crystal & space group & system & lab value & theory & remark & result \\
\hline
Mg2Sn2As3P & C2 & Mg on Sn's site & - & r²SCAN+rVV10 with HSE06 band edges & further charges may be stable & E(0/−1) - E_VBM 0.04 eV; E_CBM - E(0/−1) 1.44 eV; E(−1/−2) - E_VBM 0.17 eV; E_CBM - E(−1/−2) 1.32 eV \\
B-Nb2O5 & C2/c & Sn on Nb's site & - & DD-RSH-CAM & further charges may be stable & E(0/−1) - E_VBM 1.96 eV; E_CBM - E(0/−1) 2.94 eV \\
orthorhombic silver gallium sulfide & - & Ga(i) & - & r²SCAN with HSE06 band edges & further charges may be stable & E(+1/0) - E_VBM 2.35 eV; E_CBM - E(+1/0) 0.03 eV \\
β-thorium tetrachloride & - & Th(i) & - & r²SCAN+rVV10 with HSE06 band edges & From another starting structure this defect rearranged the whole cell, so a lower form exists, its energies are upper limits, and its levels may be wrong & E(+4/+3) - E_VBM 2.47 eV; E_CBM - E(+4/+3) 2.85 eV; E(+3/+2) - E_VBM 2.97 eV; E_CBM - E(+3/+2) 2.34 eV; E(+2/+1) - E_VBM 3.82 eV; E_CBM - E(+2/+1) 1.50 eV \\
Nb2SiTe4 & #14 & H(i) & - & r²SCAN+rVV10 with HSE06 band edges & - & E(+1/0) - E_VBM 0.16 eV; E_CBM - E(+1/0) 0.22 eV \\
4H-zinc sulfide & - & P(S), 2a (0, 0, 0.19) & ZnS (phase not stated): defect level above the valence band 550 meV (for P, acceptor) & DFT-HSE06 & - & E(+1/0) - E_VBM 0.55 eV; E_CBM - E(+1/0) 2.85 eV; E(0/−1) - E_VBM 0.83 eV; E_CBM - E(0/−1) 2.57 eV \\
SnGa4O7 & #31 & Sn(Ga), Wyckoff site 4b, x = 0.24, y = 0.68, z = 0.02 & - & r²SCAN with HSE06 band edges & - & E(+1/−1) - E_VBM 2.49 eV; E_CBM - E(+1/−1) 1.41 eV \\
Dy2OS2 & Pnma & O vacancy & - & DD-RSH-CAM & further charges may be stable; 4f levels left out & E(+2/+1) - E_VBM 2.30 eV; E_CBM - E(+2/+1) 1.29 eV; E(+1/0) - E_VBM 2.97 eV; E_CBM - E(+1/0) 0.62 eV \\
monoclinic zirconia & - & N(O)–Sc(Zr) pair & - & DFT-r2SCAN & - & E(+2/+1) - E_VBM 1.04 eV; E(+1/−2) - E_VBM 1.39 eV \\
Mg2In2Se5 & P-3m1 & Pr on In's site & - & DFT-HSE06 & 4f levels left out & E(+2/0) - E_VBM 0.16 eV; E_CBM - E(+2/0) 1.29 eV \\
silver tetrachloroaurate & #15 & S(Cl), on the 8f position with (x, y, z) = (0.12, 0.02, 0.41) & - & r²SCAN+rVV10 with HSE06 band edges & - & E(0/−1) - E_VBM 1.71 eV; E_CBM - E(0/−1) 0.06 eV \\
4H-SiC & P63mc & S on C's site & SiC (4H, P63mc): defect level below the conduction band 410 meV (for S, donor, deeper level, assigned to cubic site, Hall effect), defect level below the conduction band 275 meV (for S, donor, shallower level, assigned to hexagonal site, Hall effect) & DFT-HSE06 & - & E(+2/+1) - E_VBM 2.57 eV; E_CBM - E(+2/+1) 0.57 eV; E(+1/0) - E_VBM 2.77 eV; E_CBM - E(+1/0) 0.37 eV \\